1. TiGeSe (space group P4/nmm): PBEsol volume of the conventional unit cell 99.51 Å³, number of formula units Z 2
2. tetragonal potassium hydrogen difluoride: PBE volume of the conventional unit cell (Z = 4) 227.7 Å³